tetragonal Cu2YO4 (I41/a, No. 88) was studied in PBEsol, where its volume of the conventional unit cell (Z = 4) equals 300.2 Å³.

C4MnNS5 (C2/c) was studied in rVV10, where its unit cell volume equals 970.3 Å³, its number of atoms in the cell equals 44 and its volume per atom equals 22.05 Å³.